Simulation summary

1. trigonal Pt2HfO6 [P-31m]: r²SCAN unit cell volume 102.3 Å³, number of formula units Z 1
2. tetragonal MgHgSe2 [P-4m2]: GGA-PBEsol unit cell volume 110.0 Å³, number of formula units Z 1
3. monoclinic Tl2BiF5 [C2/c]: GGA-PBE unit cell volume (32 atoms) 673.0 Å³
4. BaTiAg2Sb4 [P4mm]: PET-OMAD-S (machine-learned potential) unit cell volume (Z = 1) 198.1 Å³, volume per atom 24.76 Å³
5. monoclinic FeRhO2(SO4) [Pm]: r2SCAN+U+rVV10 unit cell volume (72 atoms) 771.8 Å³
6. Mg3NiO4 [Pm-3m]: r2SCAN+rVV10 unit cell volume 72.94 Å³, number of atoms in the cell 8
7. rhombohedral La5SbTe4 [R-3m]: r2SCAN+rVV10 unit cell volume (hexagonal axes, 30 atoms) 1018 Å³
8. cubic CaPtBi [F-43m]: r²SCAN unit cell volume 308.0 Å³, number of atoms in the cell 12, volume per atom 25.67 Å³
9. tetragonal La2NiSnO6 [P4/mmm]: GGA-PBEsol (remark: doubtful) unit cell volume 124.4 Å³, number of atoms in the cell 10
10. rhombohedral manganese monoxide [R3m]: SevenNet-l3i5 (machine-learned potential) (remark: not the ground state) unit cell volume (hexagonal axes) 253.6 Å³, number of formula units Z 9, volume per atom 14.09 Å³
11. monoclinic Nb4Rh4As3P [Pm]: GGA-PBEsol unit cell volume 177.9 Å³, number of atoms in the cell 12, volume per atom 14.82 Å³
12. orthorhombic Cd4LaZn [Pmma]: GGA-PBEsol unit cell volume 267.5 Å³, number of formula units Z 2
13. orthorhombic ordered Sn0.4Si0.1Ge0.5 [Imm2]: PET-OMAD-S (machine-learned potential) unit cell volume (20 atoms) 539.7 Å³, volume per atom 26.98 Å³
14. hexagonal NaZnSn [P6_3/mmc]: GGA-PBE unit cell volume 139.2 Å³, number of atoms in the cell 6, volume per atom 23.20 Å³
15. KAc3SnS7 [P63]: r2SCANh unit cell volume 636.2 Å³, number of atoms in the cell 24
16. orthorhombic ordered Sn2.5Ge0.5C2 [Imm2]: PET-MAD-S 1.6 (machine-learned potential) unit cell volume 359.9 Å³, number of atoms in the cell 20
17. trigonal NaLiMgSe2 [P3m1]: GGA-PBEsol unit cell volume (Z = 1) 110.3 Å³, volume per atom 22.06 Å³
18. monoclinic Ni4CoSn [C2/m]: SevenNet-0 (machine-learned potential) unit cell volume (Z = 2) 146.5 Å³
19. tetragonal Sr4ZnGa2 [I4/mmm]: r²SCAN unit cell volume (Z = 2) 467.9 Å³
20. monoclinic Cu2In2Se3S [C2]: HSE unit cell volume 384.0 Å³, number of atoms in the cell 16
21. tetragonal RhCoP [P4/nmm]: PET-OMat-S (machine-learned potential) unit cell volume 72.24 Å³, number of atoms in the cell 6
22. monoclinic Li2TeIBr5 [Cm]: r2SCAN+D3(BJ) unit cell volume 521.7 Å³, number of atoms in the cell 18
23. hcp cadmium metal: PET-OMat-S (machine-learned potential) unit cell volume 45.34 Å³, number of atoms in the cell 2
24. rhombohedral W4Ru3 [R3m]: r2SCAN+D3(BJ)-ATM+SOC unit cell volume (hexagonal axes) 317.2 Å³, number of formula units Z 3